Computed values

At the r2SCAN level, tetragonal Zn₄ScLi₃ [I4̄2d] shows a unit cell volume (32 atoms) of 479.7 Å³.